First-principles data

Formula, Symmetry, Theory, Bare plasma frequency ω_pl [eV], "v_F,rms [×10⁵ m/s]", ρλ [×10⁻¹⁶ Ω m²], Minimum unscreened plasma frequency [eV], Largest principal value of ω_p [eV], Resistivity–mean free path product along the best axis [×10⁻¹⁶ Ω m²]
Pt2AuIn, Pmmm, r2SCAN meta-GGA, 6.33, 10.5, 13.2, 5.17, 7.38, 10.1
BaZr2S4, Cmcm, r2SCAN meta-GGA, 1.81, 3.01, 51.7, 0.97, 2.44, 32.6
Cu4In, I4/m, r2SCAN meta-GGA, 9.01, 11.8, 7.40, 8.99, 9.01, 7.40
Y3Cu2Sn4, C2/m, r2SCAN meta-GGA, 3.10, 4.66, 26.0, 2.42, 3.44, 22.6
La3Ni4Zn7, C2/m, r2SCAN meta-GGA, 3.26, 3.52, 17.6, 2.49, 3.98, 12.6
Ba2AgZrSe5, Cmc2_1, r2SCAN+rVV10, 1.52, 2.55, 56.5, 0.55, 2.02, 33.7
HfNb6Mo2, C2/m, r2SCAN meta-GGA, 5.48, 4.33, 7.72, 4.67, 6.73, 5.03
LaNiAu2, Cmcm, r2SCAN meta-GGA, 3.83, 4.69, 16.5, 2.74, 4.29, 13.5
BaMgSnSb2, Cmc21, r2SCAN+rVV10, 1.38, 5.39, 146, 0.85, 1.77, 104
SrLaAg2, P4/mmm, r2SCAN meta-GGA, 4.20, 5.00, 14.6, 3.59, 4.47, 13.1
CaCuAuSi2, I-4m2, r2SCAN meta-GGA, 5.60, 9.08, 14.5, 5.36, 6.05, 12.5
Sc2Ni2Sn, P4/mbm, r2SCAN meta-GGA, 4.32, 4.17, 12.5, 3.15, 6.00, 7.59
Nb2CuC MAX phase, -, r2SCAN meta-GGA, 4.31, 3.95, 11.1, 3.85, 5.11, 8.94
MnAu8, I4/mmm, r2SCAN meta-GGA, 6.00, 8.39, 12.2, 5.89, 6.21, 11.8
HfNbV, Imma, r2SCAN meta-GGA, 2.96, 2.25, 13.7, 2.16, 3.84, 9.03
PdPt5Cu4, P4/mmm, r2SCAN meta-GGA, 6.21, 4.27, 6.77, 5.04, 6.72, 5.72
Ti6RhGa5, Immm, r2SCAN meta-GGA, 1.79, 1.74, 29.8, 1.75, 1.84, 29.3
La8CoCu2, C2/m, r2SCAN meta-GGA, 2.15, 2.38, 27.4, 1.89, 2.43, 22.7
Zr4NiAg, P4/mcc, r2SCAN meta-GGA, 2.57, 2.23, 18.0, 2.28, 3.06, 12.9
La3ScSe4, Cmmm, r2SCAN+rVV10, 4.69, 5.93, 14.3, 4.53, 4.79, 13.6
CaCuIn3, Pnma, r2SCAN meta-GGA, 4.21, 7.14, 21.1, 2.23, 5.48, 12.8
Mo2Cr3B4, P21/c, r2SCAN meta-GGA, 2.84, 2.26, 14.8, 2.28, 3.30, 11.1
LaCoBN, P4/nmm, r2SCAN meta-GGA, 2.63, 4.25, 32.2, 2.55, 2.67, 30.7
Sc3MgN, Cm, r2SCAN meta-GGA, 2.03, 2.01, 25.8, 1.08, 2.55, 17.2